Simulation summary

compound & symmetry & theory & magnetic moment [μB/formula unit] \\
\hline
cubic ScHfFe$_{4}$ & F-43m, No. 216 & GGA-PBEsol & 5.81 \\
Ga2BiSb & I-42d & GGA-PBEsol & 0.00 \\
tetragonal MnCo$_{2}$CuN & P4/mmm, No. 123 & optPBE-vdW & 4.88 \\
hexagonal VS (vanadium monosulfide) & P6$_{3}$/mmc, No. 194 & r²SCAN & 0.00 \\